Simulation summary

* BaHfO2F2 (space group R3m, no. 160): GGA-PBE (remark: doubtful) unit cell volume (hexagonal axes) 268.2 Å³, number of atoms in the cell 18, volume per atom 14.90 Å³
* MnNi4P (space group Cmcm): r²SCAN unit cell volume (24 atoms) 268.1 Å³